r2SCAN+rVV10 run on monoclinic AlAu2Te3 (Cc, monoclinic) finished: EFG Vzz (Al) = -0.70 ×10²¹ V/m², EFG asymmetry parameter η at the Al site = 0.80, unsigned quadrupole coupling constant (QCC) of Al = 2.50 MHz, highest ν_NQR(Al) = 0.682 MHz
r2SCAN meta-GGA run on orthorhombic RhSc2Y (Cmcm, orthorhombic) finished: EFG Vzz (Y) = 5.32 ×10²¹ V/m², EFG asymmetry parameter η at the Y site = 0.15, EFG Vzz (Sc) = 0.39 ×10²¹ V/m², EFG asymmetry parameter η at the Sc site = 0.72, unsigned quadrupole coupling constant (QCC) of Sc = 2.10 MHz, highest ν_NQR(Sc) = 0.424 MHz
r2SCAN meta-GGA run on tetragonal GaLaPt2Si (P4/nmm, tetragonal) finished: EFG Vzz (La) = 2.79 ×10²¹ V/m², EFG asymmetry parameter η at the La site = 0.00, unsigned quadrupole coupling constant (QCC) of La = 13.9 MHz, highest ν_NQR(La) = 2.98 MHz, EFG Vzz (Ga) = -2.63 ×10²¹ V/m², EFG asymmetry parameter η at the Ga site = 0.00
r2SCAN meta-GGA run on monoclinic As6Ca3Sc2U (C2/m, monoclinic) finished: EFG Vzz (Sc) = 0.29 ×10²¹ V/m², EFG asymmetry parameter η at the Sc site = 0.01, unsigned quadrupole coupling constant (QCC) of Sc = 1.52 MHz, highest ν_NQR(Sc) = 0.325 MHz
r2SCAN+U run on monoclinic FeO8RbRu2 (C2/m, monoclinic) finished: EFG Vzz (Rb) = -6.04 ×10²¹ V/m², EFG asymmetry parameter η at the Rb site = 0.11, unsigned quadrupole coupling constant (QCC) of Rb = 19.5 MHz, highest ν_NQR(Rb) = 9.78 MHz, EFG Vzz (Fe) = -2.53 ×10²¹ V/m², EFG asymmetry parameter η at the Fe site = 1
r2SCAN meta-GGA run on tetragonal Al2GaZn9 (P4/mmm, tetragonal) finished: EFG Vzz (Ga) = 0.61 ×10²¹ V/m², EFG asymmetry parameter η at the Ga site = 0.00, unsigned quadrupole coupling constant (QCC) of Ga = 2.52 MHz, highest ν_NQR(Ga) = 1.26 MHz, EFG Vzz (Al) = -0.12 ×10²¹ V/m², EFG asymmetry parameter η at the Al site = 0.00
r2SCAN meta-GGA run on Sr2Au3In4Sn (P-4m2) finished: EFG Vzz (Sr) = 2.94 ×10²¹ V/m², EFG asymmetry parameter η at the Sr site = 0.43, unsigned quadrupole coupling constant (QCC) of Sr = 21.7 MHz, highest ν_NQR(Sr) = 3.56 MHz, EFG Vzz (Sn) = -14.4 ×10²¹ V/m², EFG asymmetry parameter η at the Sn site = 0.00
r2SCAN+U+rVV10 run on monoclinic Cl6CrMnSn (Cc, monoclinic) finished: EFG Vzz (Mn) = 1.93 ×10²¹ V/m², EFG asymmetry parameter η at the Mn site = 0.22, unsigned quadrupole coupling constant (QCC) of Mn = 15.4 MHz, highest ν_NQR(Mn) = 4.58 MHz, EFG Vzz (Cr) = -6.89 ×10²¹ V/m², EFG asymmetry parameter η at the Cr site = 0.15